Computed values

## C₉H₉CuNO₂S in No. 2
r²SCAN+rVV10 results
elastic constant (C11): 21.1 GPa
elastic constant (C12): 11.2 GPa
elastic constant (C13): 10.9 GPa
elastic constant (C22): 17.3 GPa
elastic constant (C23): 8.0 GPa
elastic constant (C33): 29.5 GPa

## YNiAl₅ in No. 123
r2SCAN meta-GGA results
states at the Fermi level: 0.29 per eV per atom

## LiCuCO₃ in No. 14, interstitial copper
HSE06 hybrid DFT results
remark: further charges may be stable
transition level above valence band (+1/-1): 1.80 eV
transition level below conduction band (+1/-1): 1.76 eV

## C14 Laves phase Li₂Ca in No. 194
r2SCAN meta-GGA results
resistivity times mean free path along worst axis: 18.0 ×10⁻¹⁶ Ω m²

## HfZr₅C₅ in No. 12
r2SCAN meta-GGA results
shear modulus: 145 GPa
Young's modulus: 352 GPa
Poisson ratio: 0.21
density: 7.41 g/cm³
hydrostatic bulk modulus: 204 GPa
universal anisotropy index: 0.04

## TlIBr₄ in No. 15
r²SCAN+rVV10 results
volume: 39.6 Å³ per atom

## Li₂CaAl₂O₂N₂ in No. 84
r²SCAN+U ΔSCF, scaled to measurement results
estimated energy of Ce³⁺'s lowest 4f-5d absorption: 2.51 eV

## MnCuAu in No. 107
r²SCAN with spin–orbit coupling results
orbital moments (spins along c, Cu): 0.005 μB
orbital moments (spins along c, Au): 0.021 μB
orbital moments (spins along a, Cu): 0.002 μB
orbital moments (spins along a, Au): 0.035 μB

## WMo₂Te₂Se₄ in No. 156
r²SCAN and r²SCAN+rVV10 results
static dielectric constant: 13.7

## InGaSn4 in Immm
r2SCAN meta-GGA results
mean Bader charge (In): 0.22 e
mean Bader charge (Ga): 0.06 e
mean Bader charge (Sn): -0.07 e

## K₂Ba₂AsP in No. 115
TASK results
remark: doubtful
hole mass (harmonic mean over directions): 1.549 m_e

## CsAgTe₃ in No. 15
HSE06 hybrid DFT results
calculated least direct gap: 1.34 eV
calculated band gap with spin-orbit coupling: 0.84 eV

## RuCo in No. 51
GGA-PBEsol results
formation energy: 0.08 eV per atom

## CdB₁₂H₁₂ in No. 9
r²SCAN+rVV10 results
energy above hull: 0.0 meV/atom
cohesive energy: 4.37 eV/atom
density: 1.91 g/cm³

## Y₂Co₂B₂CN in No. 99
r2SCAN meta-GGA results
resistivity times mean free path along worst axis: 58.6 ×10⁻¹⁶ Ω m²

## Sc₄As₃S in No. 65
r2SCAN meta-GGA results
density of states within about 0.2 eV of the Fermi level: 0.232 states/eV per atom

## BaY₃F₁₁ in No. 2
r²SCAN shifted to the HSE06 gap results
refractive index at long wavelengths: 1.55
electronic permittivity: 2.40
refractive index at 589 nm: 1.56
birefringence at long wavelengths: 0.017
birefringence at 589 nm: 0.017
Abbe number: 98

## CsGaS₂-mC16, T/K = 300
r²SCAN+rVV10 results
frequency below which heat is carried in 100 nm grains (50%): 120 cm-1
frequency below which heat is carried in 100 nm grains (90%): 219 cm-1

## CdIn₃Sb₃Te in No. 160
r²SCAN+rVV10 results
formation energy: -0.24 eV per atom

## Mg₂Rh₄Si₃ in No. 64
r2SCAN meta-GGA results
states at the Fermi level: 0.40 per eV per atom

## NaCd2AlS4 in I-42m
r2SCAN meta-GGA results
hole mass (in the ab plane): 1.3 m_e
hole mass (along c): 0.79 m_e

## CeBr3 in P63/m
HSE06 hybrid DFT results
sizes of the largest moments within atomic spheres (Ce): 0.99 μB

## CaAgSeI in No. 166
r²SCAN+rVV10 results
volume: 28.9 Å³ per atom

## VRh8 in I4/mmm, at 9 GPa
HISS results
volume: 12.9 Å³ per atom

## Si₆GeCSn₄ in No. 5, +2.4% biaxial strain parallel to (001), zero out-of-plane strain
r2SCAN meta-GGA results
lowest optical phonon at the zone centre (negative if imaginary): 74.37 cm⁻¹

## BaLa₂O₄ in No. 156
r²SCAN+rVV10 results
shear modulus: 29 GPa
Young's modulus: 81 GPa

## LiFeSe₄O₁₀ in No. 30
r²SCAN+U results
mean phonon frequency (Li): 298 cm-1
mean phonon frequency (Fe): 230 cm-1
mean phonon frequency (Se): 247 cm-1
mean phonon frequency (O): 416 cm-1

## α-Ga₂O₃(0001) covered by ReO₃
r2SCAN meta-GGA results
interface energy: 0.09 J/m²

## scandium monoboride in No. 166
r2SCAN meta-GGA results
volume: 13.8 Å³ per atom

## Sc3Fe2RuGa9 in P4/mmm
r2SCAN meta-GGA results
formation energy: -0.47 eV per atom

## Hf₂Zn in No. 139
r2SCAN meta-GGA results
shear modulus: 65.3 GPa
Young's modulus: 165 GPa
Poisson ratio: 0.27
density: 12 g/cm³
hydrostatic bulk modulus: 118 GPa
universal anisotropy index: 1.4

## ScNbMn₄ in No. 160
r2SCAN meta-GGA results
nearest neighbours (Mn–Mn): 2.50 Å
nearest neighbours (Sc–Mn): 2.87 Å
nearest neighbours (Nb–Mn): 2.96 Å